Computed values

crystal & symmetry & method & conventional cell volume (20 atoms) [Å³] \\
\hline
SrNiAuZn2 & Cmcm & HSE06 & 397.8 \\